{"formula": "orthorhombic LaYO3", "sg": "#62", "xc": "r2SCAN", "conventional cell volume [Å³]": 305.5, "number of formula units Z": 4}
{"formula": "Ta2FeIr9", "sg": "#123", "xc": "r2SCAN", "conventional cell volume [Å³]": 174.1, "number of formula units Z": 1, "volume per atom [Å³]": 14.51}
{"formula": "Co2Ir2Sb4TeSe3", "sg": "#1", "xc": "PBEsol", "conventional cell volume [Å³]": 229.5, "number of formula units Z": 1}
{"formula": "Cu3AsS4", "sg": "Pmn21", "xc": "PET-MAD-S 1.6 (machine-learned potential)", "conventional cell volume (Z = 2) [Å³]": 290.2, "volume per atom [Å³]": 18.14}
{"formula": "Zn2BiSb3", "sg": "#19", "xc": "r²SCAN+rVV10", "conventional cell volume (24 atoms) [Å³]": 758.4, "volume per atom [Å³]": 31.60}
{"formula": "CoCu3Al4", "sg": "#123", "xc": "r2SCAN", "conventional cell volume [Å³]": 100.2, "number of formula units Z": 1}
{"formula": "Zn2SSe", "sg": "#31", "xc": "PET-MAD-S 1.6 (machine-learned potential)", "conventional cell volume [Å³]": 168.8, "number of formula units Z": 2}
{"formula": "VCoP2", "sg": "#164", "xc": "r2SCAN", "conventional cell volume [Å³]": 51.84, "number of formula units Z": 1}